Simulation summary

Sc₃CoPt₂ in P4/mmm
functional: rev-vdW-DF2
net spin moment: 0.09 μB per atom